Task: estimate the r²SCAN result for eta-carbide-type Ti₃Cu₃O.
Answer: heat capacity Cv at 50 K 28.7 J/(mol K), heat capacity Cv at 100 K 84.7 J/(mol K), heat capacity Cv at 200 K 137.2 J/(mol K), heat capacity Cv at 298 K 154.7 J/(mol K), heat capacity Cv at 600 K 169.4 J/(mol K) and heat capacity Cv at 1000 K 172.9 J/(mol K)

Q: What does r²SCAN give for K3B6O10Cl [R3m]?
A: The heat capacity Cv at 50 K is 66 J/(mol K), the heat capacity Cv at 100 K is 134 J/(mol K), the heat capacity Cv at 200 K is 222 J/(mol K), the heat capacity Cv at 298 K is 288 J/(mol K), the heat capacity Cv at 600 K is 406 J/(mol K) and the heat capacity Cv at 1000 K is 460 J/(mol K).

Q: What does r²SCAN give for HfFeSi [Pnma, no. 62]?
A: The heat capacity Cv at 50 K is 13.8 J/(mol K), the heat capacity Cv at 100 K is 36.0 J/(mol K), the heat capacity Cv at 200 K is 58.5 J/(mol K), the heat capacity Cv at 298 K is 66.3 J/(mol K), the heat capacity Cv at 600 K is 72.6 J/(mol K) and the heat capacity Cv at 1000 K is 74.1 J/(mol K).

Q: What does r2SCAN+rVV10 give for InPSeS₃ [P1, no. 1]?
A: The heat capacity Cv at 50 K is 43.2 J/(mol K), the heat capacity Cv at 100 K is 78.0 J/(mol K), the heat capacity Cv at 200 K is 115.2 J/(mol K), the heat capacity Cv at 298 K is 130.2 J/(mol K), the heat capacity Cv at 600 K is 144.0 J/(mol K) and the heat capacity Cv at 1000 K is 147.6 J/(mol K).

Task: estimate the r2SCAN+rVV10 result for KTlO [C2/m, no. 12].
Answer: heat capacity Cv at 50 K 27.6 J/(mol K), heat capacity Cv at 100 K 48.0 J/(mol K), heat capacity Cv at 200 K 64.5 J/(mol K), heat capacity Cv at 298 K 69.6 J/(mol K), heat capacity Cv at 600 K 73.5 J/(mol K) and heat capacity Cv at 1000 K 74.4 J/(mol K)

Q: What does r²SCAN give for Zn₂TaN₃ [Cmc2₁, no. 36]?
A: The heat capacity Cv at 50 K is 23.4 J/(mol K), the heat capacity Cv at 100 K is 54.0 J/(mol K), the heat capacity Cv at 200 K is 91.2 J/(mol K), the heat capacity Cv at 298 K is 113.4 J/(mol K), the heat capacity Cv at 600 K is 138.0 J/(mol K) and the heat capacity Cv at 1000 K is 145.2 J/(mol K).

Q: What does r²SCAN give for BaInGaF₆ [P3m1, no. 156]?
A: The heat capacity Cv at 50 K is 67.5 J/(mol K), the heat capacity Cv at 100 K is 121.5 J/(mol K), the heat capacity Cv at 200 K is 176.4 J/(mol K), the heat capacity Cv at 298 K is 198.9 J/(mol K), the heat capacity Cv at 600 K is 216.9 J/(mol K) and the heat capacity Cv at 1000 K is 221.4 J/(mol K).

Q: What does r²SCAN give for AlPSeS₃ [P1, no. 1]?
A: The heat capacity Cv at 50 K is 33.0 J/(mol K), the heat capacity Cv at 100 K is 67.2 J/(mol K), the heat capacity Cv at 200 K is 108.0 J/(mol K), the heat capacity Cv at 298 K is 126.6 J/(mol K), the heat capacity Cv at 600 K is 142.8 J/(mol K) and the heat capacity Cv at 1000 K is 147.0 J/(mol K).

Task: estimate the r²SCAN result for Sr₃Al₂WO₉ [P3̄m1, no. 164].
Answer: heat capacity Cv at 50 K 39 J/(mol K), heat capacity Cv at 100 K 116 J/(mol K), heat capacity Cv at 200 K 225 J/(mol K), heat capacity Cv at 298 K 284 J/(mol K), heat capacity Cv at 600 K 345 J/(mol K) and heat capacity Cv at 1000 K 363 J/(mol K)

Q: What does r²SCAN give for Li₄BiRhO₆ [C2, no. 5]?
A: The heat capacity Cv at 50 K is 25 J/(mol K), the heat capacity Cv at 100 K is 84 J/(mol K), the heat capacity Cv at 200 K is 186 J/(mol K), the heat capacity Cv at 298 K is 236 J/(mol K), the heat capacity Cv at 600 K is 281 J/(mol K) and the heat capacity Cv at 1000 K is 293 J/(mol K).

Q: What does r²SCAN give for LiAlSe2 [Pna21]?
A: The heat capacity Cv at 50 K is 25.2 J/(mol K), the heat capacity Cv at 100 K is 49.2 J/(mol K), the heat capacity Cv at 200 K is 77.6 J/(mol K), the heat capacity Cv at 298 K is 88.4 J/(mol K), the heat capacity Cv at 600 K is 96.8 J/(mol K) and the heat capacity Cv at 1000 K is 98.8 J/(mol K).

Q: What does r2SCAN+rVV10 give for β-tungsten(VI) chloride (WCl6)?
A: The heat capacity Cv at 50 K is 58.1 J/(mol K), the heat capacity Cv at 100 K is 102.9 J/(mol K), the heat capacity Cv at 200 K is 145.6 J/(mol K), the heat capacity Cv at 298 K is 159.6 J/(mol K), the heat capacity Cv at 600 K is 170.8 J/(mol K) and the heat capacity Cv at 1000 K is 172.9 J/(mol K).
When WCl6 (R-3) is measured, the heat capacity is 175.4 J/(mol K) (298 K).

Task: estimate the r²SCAN result for MoSI [F4̄3m, no. 216].
Answer: heat capacity Cv at 50 K 19.5 J/(mol K), heat capacity Cv at 100 K 39.6 J/(mol K), heat capacity Cv at 200 K 59.7 J/(mol K), heat capacity Cv at 298 K 66.9 J/(mol K), heat capacity Cv at 600 K 72.6 J/(mol K) and heat capacity Cv at 1000 K 74.1 J/(mol K)

Q: What does r²SCAN give for Ru₄Al₃B₂ [P4/mmm, no. 123]?
A: The heat capacity Cv at 50 K is 20.7 J/(mol K), the heat capacity Cv at 100 K is 76.5 J/(mol K), the heat capacity Cv at 200 K is 152.1 J/(mol K), the heat capacity Cv at 298 K is 184.5 J/(mol K), the heat capacity Cv at 600 K is 213.3 J/(mol K) and the heat capacity Cv at 1000 K is 220.5 J/(mol K).

Q: What does r²SCAN give for SrAg2O4 [I41/a]?
A: The heat capacity Cv at 50 K is 26.6 J/(mol K), the heat capacity Cv at 100 K is 65.1 J/(mol K), the heat capacity Cv at 200 K is 114.1 J/(mol K), the heat capacity Cv at 298 K is 139.3 J/(mol K), the heat capacity Cv at 600 K is 163.8 J/(mol K) and the heat capacity Cv at 1000 K is 170.8 J/(mol K).

Q: What does r²SCAN give for CuRhSiS4 [Imma]?
A: The heat capacity Cv at 50 K is 20.3 J/(mol K), the heat capacity Cv at 100 K is 64.4 J/(mol K), the heat capacity Cv at 200 K is 125.3 J/(mol K), the heat capacity Cv at 298 K is 149.1 J/(mol K), the heat capacity Cv at 600 K is 167.3 J/(mol K) and the heat capacity Cv at 1000 K is 172.2 J/(mol K).